First-principles data

crystal  space group  functional  result
C3 Ti1 V5  R3  r²SCAN+SOC  unit cell volume (hexagonal axes, 27 atoms) 299.8 Å³
Mn1 O2 Rb1  Pmn2_1  r²SCAN+U+rVV10  unit cell volume (8 atoms) 115.1 Å³
As4 B1 Ga3  P-43m  GFN1-xTB (tight binding)  volume of the unit cell 168.0 Å³; number of formula units Z 1
Bi1 F7 Hg2 Pb1  P1  HSE06  unit-cell volume 226.6 Å³; number of atoms in the cell 11; volume per atom 20.60 Å³
LuPt2Al2  P4/nmm  PBEsol  unit-cell volume 175.6 Å³; number of formula units Z 2
Li1 Ni1 Pd1 Sb1  P4/nmm  PBEsol  cell volume 113.1 Å³; number of atoms in the cell 8; volume per atom 14.14 Å³
B2 Ir2 Zn1  I4/mmm  PBE  cell volume V 113.7 Å³; number of formula units Z 2; volume per atom 11.37 Å³
Be1 Mg1 Te4 Zn2  Pmn2_1  r²SCAN+rVV10  cell volume 445.9 Å³; number of atoms in the cell 16